First-principles data

r²SCAN run on MgLi2F4 (P4_122) finished: unit-cell volume (28 atoms) = 279.7 Å³, volume per atom = 9.990 Å³
PET-MAD-S 1.6 (machine-learned potential) run on InScSi2O7 (Imma) finished: unit-cell volume = 410.4 Å³, number of formula units Z = 4, volume per atom = 9.327 Å³